First-principles data

r²SCAN+U predicts that monoclinic Ni<sub>2</sub>VO<sub>4</sub>F [P2<sub>1</sub>/c, No. 14] has a conventional cell volume (32 atoms) of 405.4 Å³.
DFT (r2SCAN) gives Pd3B2 [Pmn21] a conventional cell volume (80 atoms) of 967.2 Å³.
DFT (r2SCAN) predicts that orthorhombic strontium manganese bismuth arsenide (Sr<sub>2</sub>Mn<sub>2</sub>BiAs<sub>3</sub>) [Pmmn, No. 59] has a conventional cell volume of 400.5 Å³, a number of formula units Z of 2 and a volume per atom of 25.03 Å³.
r²SCAN+rVV10 predicts that NH4In4IBr4 [P-4] has a conventional cell volume (14 atoms) of 321.4 Å³ and a volume per atom of 22.96 Å³.
DFT (r2SCAN) predicts that Cu2HfZrSe4 [P3m1] has a conventional cell volume of 165.8 Å³ and a number of atoms in the cell of 8.
hybrid DFT (HSE06) predicts that LuCd2NbO6 [R3] has a conventional cell volume (hexagonal axes) of 395.1 Å³ and a number of atoms in the cell of 30.
DFT (LDA) gives fcc Ca a conventional cell volume of 150.8 Å³, a number of atoms in the cell of 4 and a volume per atom of 37.70 Å³.
PET-MAD-S 1.6 (machine-learned potential) gives indium phosphide (InP) a conventional cell volume of 205.8 Å³ and a number of formula units Z of 4.
PET-OMAD-S (machine-learned potential) predicts that orthorhombic magnesium zinc mercury telluride (MgZnHg<sub>2</sub>Te<sub>4</sub>) [Fmm2, No. 42] has a conventional cell volume of 1041 Å³ and a number of atoms in the cell of 32.
MACE-MPA-0 (machine-learned potential) gives Na4SeSO8 [F222] a conventional cell volume of 786.3 Å³ and a number of formula units Z of 4.
DFT-PBE predicts that trigonal Nb<sub>4</sub>CNS<sub>2</sub> [P-3m1, No. 164] has a conventional cell volume of 109.8 Å³ and a number of atoms in the cell of 8.
DFT-PBEsol predicts that monoclinic tantalum vanadium selenide (TaVSe<sub>5</sub>) [Pm, No. 6] has a conventional cell volume (Z = 1) of 191.3 Å³.
PET-MAD-S 1.6 (machine-learned potential) gives tetragonal HgGa<sub>2</sub>Po<sub>4</sub> [I-42m, No. 121] a conventional cell volume (14 atoms) of 479.8 Å³.
SevenNet-l3i5 (machine-learned potential) gives Ruddlesden-Popper Sr<sub>2</sub>SnO<sub>4</sub> [I4/mmm, No. 139] a conventional cell volume of 215.5 Å³, a number of atoms in the cell of 14 and a volume per atom of 15.39 Å³.
r²SCAN+D3(BJ)+SOC predicts that HfIrSi5 [P4/mmm] has a conventional cell volume of 106.1 Å³ and a number of formula units Z of 1.
DFT (r2SCAN) gives orthorhombic Zr-Ni compound Zr<sub>3</sub>Ni<sub>2</sub> [Cmmm, No. 65] a conventional cell volume of 181.3 Å³ and a number of atoms in the cell of 10.